Simulation summary

Compound & Space group & Theory & Result \\
\hline
SrCuNb$_2$O$_6$F & I$\bar{4}$m2 & r²SCAN & nearest-neighbour bond length d(Nb–O) 1.80 Å; nearest-neighbour bond length d(Cu–O) 2.05 Å; nearest-neighbour bond length d(Nb–F) 2.44 Å; nearest-neighbour bond length d(Sr–O) 2.67 Å \\
Gd5In3O & I4/mcm & r²SCAN & nearest-neighbour bond length d(Gd–O) 2.25 Å; In–In nearest-neighbor distance 3.07 Å; nearest-neighbour bond length d(Gd–In) 3.21 Å \\
Sr$_6$Bi$_2$AsS & P2$_1$/c & r2SCAN+rVV10 & nearest-neighbour bond length d(Sr–S) 2.95 Å; nearest-neighbour bond length d(Sr–As) 2.98 Å; nearest-neighbour bond length d(Sr–Bi) 3.37 Å \\
Ag2AsPSe4 & P1 & r2SCAN+rVV10 & nearest-neighbour bond length d(P–Se) 2.25 Å; nearest-neighbour bond length d(As–Se) 2.36 Å; nearest-neighbour bond length d(Ag–Se) 2.58 Å \\